Computed values

triclinic C14H20Cl4N2O4U [P-1, no. 2] by r²SCAN+rVV10 => distance to the convex hull 180 meV per atom, cohesive energy 4.67 eV/atom, crystal density 2.24 g/cc, spin-orbit-corrected formation energy per atom -0.519 eV/atom
monoclinic Ba3Ca7 intermetallic [C2/m, no. 12] by DFT-r2SCAN => distance to the convex hull 31 meV per atom, cohesive energy 2.04 eV/atom, crystal density 2.34 g/cc
triclinic C10H16Br2N2Ni [P-1, no. 2] by r²SCAN+rVV10 => distance to the convex hull 133 meV per atom, cohesive energy 4.44 eV/atom, crystal density 2.03 g/cc
triclinic C12H11NO4 [P-1, no. 2] by r²SCAN+rVV10 => distance to the convex hull 259 meV per atom, cohesive energy 5.05 eV/atom, crystal density 1.52 g/cc
KMgNiAtO6 [P312] by r²SCAN+U => distance to the convex hull 84 meV per atom, crystal density 4.46 g/cc, spin-orbit-corrected formation energy per atom -1.246 eV/atom
rhombohedral acetamide (C2H5NO) by r²SCAN+rVV10 => distance to the convex hull 61 meV per atom, cohesive energy 4.32 eV/atom, crystal density 1.26 g/cc
triclinic Sr3B6O11(OH)2 [P-1, no. 2] by DFT-r2SCAN => distance to the convex hull 0.0 meV per atom, cohesive energy 6.21 eV/atom, crystal density 3.57 g/cc
Bi2(SeO3)3 [P21/c] by DFT-r2SCAN => distance to the convex hull 0.0 meV per atom, cohesive energy 3.75 eV/atom, crystal density 6.07 g/cc, spin-orbit-corrected formation energy per atom -0.975 eV/atom; vs measured: Bi2(SeO3)3 (phase not stated): formation enthalpy = -1.0388 eV/atom (298.15 K, mean of two calorimetric determinations, calorimetry)
monoclinic Rb2KPuF6 (rubidium potassium plutonium fluoride) [C2/m, no. 12] by DFT-r2SCAN => distance to the convex hull 36 meV per atom, cohesive energy 4.49 eV/atom, crystal density 4.51 g/cc, spin-orbit-corrected formation energy per atom -3.392 eV/atom
trigonal SmYGeBr2 [P3m1, no. 156] by r²SCAN+rVV10 (remark: 4f levels left out) => distance to the convex hull 2 meV per atom, crystal density 5.31 g/cc
monoclinic Rb2PbTe2 (rubidium lead telluride) [P2_1/c, no. 14] by r²SCAN+rVV10 => distance to the convex hull 31 meV per atom, cohesive energy 2.86 eV/atom, crystal density 4.67 g/cc, spin-orbit-corrected formation energy per atom -0.883 eV/atom
trigonal UB12H12 [P31c, no. 159] by DFT-r2SCAN => distance to the convex hull 0.0 meV per atom, cohesive energy 4.57 eV/atom, crystal density 2.73 g/cc, spin-orbit-corrected formation energy per atom -0.248 eV/atom
monoclinic CdMn2Br6 (cadmium manganese bromide) [C2/m, no. 12] by r²SCAN+U+rVV10 => distance to the convex hull 2 meV per atom, crystal density 4.69 g/cc
C3H12BN [R3m] by r²SCAN+rVV10 => distance to the convex hull 211 meV per atom, cohesive energy 3.84 eV/atom, crystal density 0.94 g/cc
monoclinic Nb3SI7 [P2_1/c, no. 14] by r²SCAN+rVV10 => distance to the convex hull 12 meV per atom, cohesive energy 3.81 eV/atom, crystal density 5.26 g/cc, spin-orbit-corrected formation energy per atom -0.748 eV/atom
monoclinic Cu2CoB2O6 [P2_1/c, no. 14] by r²SCAN+U => distance to the convex hull 33 meV per atom, crystal density 4.61 g/cc